DFT results

- PdAs<sub>4</sub> [P2<sub>1</sub>/c, No. 14]: r²SCAN bulk modulus 80 GPa
- Hf<sub>3</sub>Pd<sub>2</sub>NiGaAl<sub>2</sub>, (010) slab, ~12 Å thick ({10-10} of the parent hexagonal lattice), outermost Pd replaced by Cu: optB88-vdW calculated band gap 0.0 eV
- CuAu-I ordered InGaAs<sub>2</sub>, Si<sub>Ga</sub>, ordered alloy: HSE06 net spin moment (charge +1) 0 μB
- Y<sub>5</sub>In<sub>2</sub>Ga [Pbam, No. 55]: r²SCAN interband ε2 (3 eV) 11, interband ε2 (5 eV) 5.8
- BeTe [F-43m, No. 216]: DD-RSH-CAM with spin-orbit coupling calculated band gap 2.6 eV; vs lab value: band gap 2.8 eV (zinc blende, 300 K, indirect, optical reflection)
- BaMg2Au4Zn [R-3m]: r²SCAN calculated band gap 0.0 eV
- Cs<sub>6</sub>HCl<sub>3</sub>F<sub>2</sub> [C2/m, No. 12]: r2SCAN+rVV10 hole mass (at 2° from [10−1]) 6.5 m_e, hole mass (at 3° from [101]) 40 m_e
- Cu(H<sub>3</sub>PO<sub>4</sub>)<sub>2</sub>(H<sub>2</sub>PO<sub>4</sub>)<sub>2</sub> [P-1, No. 2]: r2SCAN+rVV10 nearest neighbours (H–O) 0.98 Å, nearest neighbours (P–O) 1.50 Å, nearest neighbours (Cu–O) 1.94 Å